First-principles data

According to PET-OMAD-S (machine-learned potential), ordered Sc1.5In0.5YN3 (P3m1) has a unit cell volume of 148.8 Å³ and a number of atoms in the cell of 12.
At the WC level, ZnMnF6 (zinc manganese fluoride) (P312) shows a conventional cell volume (Z = 1) of 89.09 Å³.
At the r²SCAN level, LiAgTa2O6 (lithium silver tantalum oxide) (R3) shows a unit cell volume (hexagonal axes, 30 atoms) of 346.4 Å³.
At the r²SCAN level, the V-W-Ir compound V2WIr3 (P4/mmm) shows a conventional cell volume (6 atoms) of 84.42 Å³.
At the MACE-MPA-0+D3(BJ) (machine-learned potential) level, Ga4SSe3 (C2/m) shows a cell volume of 772.6 Å³ and a number of formula units Z of 4.
At the GFN1-xTB (tight binding) level, B4N3P (Amm2) shows a unit-cell volume (16 atoms) of 119.2 Å³ and a volume per atom of 7.449 Å³.
At the PBEsol level, MgNiF4 (magnesium nickel fluoride) (Cmmm) shows a unit cell volume (Z = 2) of 131.2 Å³.
At the HISS level, Ga4In2PSb5 (P3m1) shows a volume of the conventional unit cell of 344.7 Å³, a number of formula units Z of 1 and a volume per atom of 28.73 Å³.
At the r²SCAN level, Rb2NiBr5 (I4mm) shows a unit cell volume of 550.3 Å³ and a number of atoms in the cell of 16.
At the GFN1-xTB (tight binding) level, MoS2Se2W (P3m1) shows a volume of the conventional unit cell of 108.7 Å³ and a number of formula units Z of 1.
According to r²SCAN, the Fe-Sn compound Fe3Sn (Pmmn) has a volume of the conventional unit cell of 113.4 Å³ and a number of atoms in the cell of 8.
According to PBE, K2VPbAs2 (Ibam) has a volume of the unit cell of 728.6 Å³ and a number of atoms in the cell of 24.
At the PET-OMAD-S (machine-learned potential) level, Au7Pd3Sn2Bi3 (P3m1) shows a unit cell volume of 318.5 Å³ and a number of atoms in the cell of 15.
At the r²SCAN level, ErNb4C5 (erbium niobium carbide) (I4/m) shows a unit cell volume (Z = 2) of 237.0 Å³.
At the r²SCAN level, ordered BaZnSe1.5S0.5 (C2/m) shows a cell volume V (32 atoms) of 1106 Å³.
At the PBEsol level, BaSrZrO4 (Cmcm) shows a volume of the conventional unit cell of 446.2 Å³ and a number of formula units Z of 4.